| compound | symmetry | method | result |
|---|---|---|---|
| MgCoGaO4 | Imma, no. 74 | MACE-MPA-0 (machine-learned potential) | unit-cell volume (28 atoms) 283.9 Å³ |
| AgAuAl2O4 | P2/m, no. 10 | DFT-r2SCAN | unit cell volume 88.56 Å³; number of formula units Z 1; volume per atom 11.07 Å³ |
| VPSe | Immm, no. 71 | DFT-PBEsol | cell volume 177.9 Å³; number of formula units Z 4 |
| rock salt NaBr | - | PET-MAD-S 1.6 (machine-learned potential) | volume of the unit cell (Z = 4) 210.7 Å³ |
| ordered Hf0.5Ti0.5S2 | P-3m1, no. 164 | PBE+D3(BJ) | cell volume V (6 atoms) 119.7 Å³ |
| GeSi2 | P-3m1 | GFN1-xTB (tight binding) | unit-cell volume (6 atoms) 135.8 Å³ |
| AuGa2 | Fm-3m | DFT-PBE | unit cell volume (Z = 4) 239.3 Å³; volume per atom 19.94 Å³ |
| Pt2Ge | Pnma, no. 62 | PET-OMat-S (machine-learned potential) | volume of the conventional unit cell 192.2 Å³; number of atoms in the cell 12 |
| Al2BP2As | P3m1, no. 156 | PET-MAD-S 1.6 (machine-learned potential) | unit-cell volume 109.9 Å³; number of formula units Z 1; volume per atom 18.32 Å³ |
| SrRh2O4 | Pnma, no. 62 | DFT-r2SCAN | unit-cell volume (Z = 4) 321.4 Å³ |
| Rb(H2SO4)(HSO4) | P21/c, no. 14 | DFT-r2SCAN | volume of the conventional unit cell (56 atoms) 721.8 Å³ |
| CaSiN2 | Pna21 | DFT-r2SCAN | cell volume (Z = 4) 198.2 Å³; volume per atom 12.39 Å³ |
| ZrTa5Pt2 | P-4m2 | DFT-r2SCAN | cell volume (8 atoms) 140.9 Å³ |
| TiSnO4 | R-3m, no. 166 | MACE-MPA-0 (machine-learned potential) | unit cell volume (hexagonal axes) 186.6 Å³; number of atoms in the cell 18 |
| Ba3SrAu4Sn2 | C2, no. 5 | SevenNet-l3i5 (machine-learned potential) | unit cell volume 627.1 Å³; number of formula units Z 2; volume per atom 31.36 Å³ |
| Tl5Te3 | I4/mcm, no. 140 | r²SCAN+rVV10 | unit-cell volume (Z = 4) 1015 Å³ |